Within r²SCAN, V2RhPd2Pt (space group #26) is found to have a density of states at the Fermi level with spin-orbit coupling of 0.82 per eV per atom.

LiSrMgAu2 (space group #119) was studied in r²SCAN, where its density of states at the Fermi level with spin-orbit coupling equals 0.38 per eV per atom.

Within r²SCAN, NbNi15Sn4 (space group #123) is found to have a density of states at the Fermi level with spin-orbit coupling of 0.20 per eV per atom.

Within r²SCAN, YAu2Zn6 (space group #123) is found to have a density of states at the Fermi level with spin-orbit coupling of 0.36 per eV per atom.

Within r2SCAN+rVV10, RbNa2HfCl8 (space group #10) is found to have a density of states at the Fermi level with spin-orbit coupling of 0.05 per eV per atom and a cohesive energy including spin-orbit coupling of 3.63 eV atom⁻¹.

Within r²SCAN, La2Pt5Al3 (space group #72) is found to have a density of states at the Fermi level with spin-orbit coupling of 0.54 per eV per atom and a cohesive energy including spin-orbit coupling of 5.55 eV atom⁻¹.

AgCu2IrCl8 (space group #2) was studied in r²SCAN, where its density of states at the Fermi level with spin-orbit coupling equals 0.47 per eV per atom.

Within r²SCAN, Na4Cr3USe8 (space group R-3m) is found to have a density of states at the Fermi level with spin-orbit coupling of 0.21 per eV per atom.

Within r²SCAN, Ta6RuRh5 (space group #71) is found to have a density of states at the Fermi level with spin-orbit coupling of 0.75 per eV per atom and a cohesive energy including spin-orbit coupling of 6.92 eV atom⁻¹.

CaPtZn (space group #62) was studied in r²SCAN, where its density of states at the Fermi level with spin-orbit coupling equals 0.34 per eV per atom and its cohesive energy including spin-orbit coupling equals 3.73 eV atom⁻¹.

V2Pd4Au3 (space group #12) was studied in r²SCAN, where its density of states at the Fermi level with spin-orbit coupling equals 0.66 per eV per atom.

Ba3Au4Al4 (space group #217) was studied in r²SCAN, where its density of states at the Fermi level with spin-orbit coupling equals 1.00 per eV per atom.

Cu3TiTe2S2 (space group #35) was studied in r²SCAN, where its density of states at the Fermi level with spin-orbit coupling equals 0.48 per eV per atom.

Sc3Au4Ge2 (space group #189) was studied in r²SCAN, where its density of states at the Fermi level with spin-orbit coupling equals 0.36 per eV per atom.

Within r2SCAN+rVV10, Ag3PtI2Cl6 (space group #12) is found to have a density of states at the Fermi level with spin-orbit coupling of 0.55 per eV per atom.

Within r²SCAN, La2Pd4ZnSb3 (space group #115) is found to have a density of states at the Fermi level with spin-orbit coupling of 0.44 per eV per atom.